[derived from the study of a defect (r²SCAN, against HSE06's band edges), and from the study of self-trapping (r²SCAN, with the carrier's self-interaction removed)] NaGaGeO4 (I-4): energy change on substituting a proton for a hole = -1.40 eV